Computed values

At the r2SCAN meta-GGA level, Ba₂Cu₂HfS₅ (space group C2/m) shows an electron effective mass of 0.55 m_e.